Ho$_2$PtAl$_3$ (space group P6$_3$/mmc, no. 194) | DFT (r2SCAN) | unit-cell volume: 227.4 Å³ | number of formula units Z: 2
Co5NiPt2 (space group P4/mmm) | DFT (r2SCAN) | volume of the conventional unit cell: 96.64 Å³ | number of atoms in the cell: 8 | volume per atom: 12.08 Å³